half-Heusler AlGeLi / r²SCAN+SOC / valence split off energy 0.21 eV / valence spin splitting 0.00 meV / conduction spin splitting 0.00 meV